DFT results

According to DFT (LDA), InAlCl6 in C2 has a cell volume of 363.9 Å³ and a number of atoms in the cell of 16.
According to MS-PBEl, AgMnHf in I4mm, no. 107 has a cell volume of 105.5 Å³ and a number of atoms in the cell of 6.